DFT results

tetragonal MnCd3 (P4/mmm) was studied in PBE, where its unit cell volume equals 79.44 Å³, its number of formula units Z equals 1 and its volume per atom equals 19.86 Å³.
monoclinic Y2Ag2Ga3 (C2/m) was studied in r²SCAN+rVV10, where its unit cell volume (Z = 2) equals 277.7 Å³.